compound  symmetry  theory  remark  result
Mg4ZnS2SeTe2  Cm  PBEsol+D3(BJ)  -  conventional cell volume 517.3 Å³; number of formula units Z 2
NiTi2  Fm-3m  PBE  -  volume of the conventional unit cell 200.0 Å³; number of formula units Z 4
SnSiO4  I-4  rigid-ion Morse (force field)  doubtful  unit-cell volume 270.4 Å³; number of formula units Z 2
Bi2TeI  R-3m  r2SCAN+D4  -  cell volume (hexagonal axes, 24 atoms) 917.5 Å³
V4MnRu  P4/mmm  r2SCAN  -  volume of the unit cell 76.33 Å³; number of formula units Z 1
MgNiF4  Cmmm  PBEsol  -  unit cell volume (Z = 2) 131.2 Å³
Sn2F3Br  Cmcm  r2SCAN+SOC  -  conventional cell volume 518.1 Å³; number of atoms in the cell 24
Dy2CuAu  Fm-3m  MS1  -  cell volume (16 atoms) 350.1 Å³; volume per atom 21.88 Å³
PbHgS2  P3m1  rev-vdW-DF2  -  unit cell volume 235.2 Å³; number of atoms in the cell 8; volume per atom 29.40 Å³
Sn7C  P-43m  r2SCAN  -  cell volume V (8 atoms) 237.9 Å³
pyrochlore La2Hf2O7  -  PBEsol  -  unit cell volume (88 atoms) 1220 Å³
Mo14Al11B14  Cmmm  r2SCAN  -  cell volume 887.6 Å³; number of atoms in the cell 78